Calculated properties

Li8ZrO6 (lithium zirconium oxide) in R-3, rhombohedral | r²SCAN | E_hull: 0.0 meV per atom | cohesive energy (E_coh): 4.74 eV atom⁻¹ | calculated density: 3.04 g/cc [experiment: density = 2.99 g/cm³]
BaMgCdF6 in Imma | r²SCAN | E_hull: 50 meV per atom | cohesive energy (E_coh): 4.58 eV atom⁻¹ | calculated density: 5.04 g/cc
C3N6Y2 in R-3c, rhombohedral | r²SCAN | E_hull: 7 meV per atom | cohesive energy (E_coh): 6.37 eV atom⁻¹ | calculated density: 2.77 g/cc
BrCuIO2Sr2 in I4mm, tetragonal | r²SCAN+U+rVV10 | E_hull: 3 meV per atom | calculated density: 5.34 g/cc | E_form (SOC): -2.128 eV atom⁻¹
K2CaZnAs2 (potassium calcium zinc arsenide) in Ibam, orthorhombic | r²SCAN+rVV10 | E_hull: 37 meV per atom | cohesive energy (E_coh): 2.76 eV atom⁻¹ | calculated density: 3.30 g/cc
Cu2La2O11Ra2Ti2 in P4/mmm, tetragonal | r²SCAN | E_hull: 0.0 meV per atom | cohesive energy (E_coh): 6.02 eV atom⁻¹ | calculated density: 7.43 g/cc | E_form (SOC): -2.904 eV atom⁻¹
Br2Cl4Tl2U in C2/m, monoclinic | r²SCAN+U | E_hull: 8 meV per atom | calculated density: 5.27 g/cc
ordered Mg0.75Hg0.25Cl2 in R-3m, rhombohedral | r²SCAN+rVV10 | E_hull: 22 meV per atom | cohesive energy (E_coh): 3.25 eV atom⁻¹ | calculated density: 3.34 g/cc | E_form (SOC): -1.858 eV atom⁻¹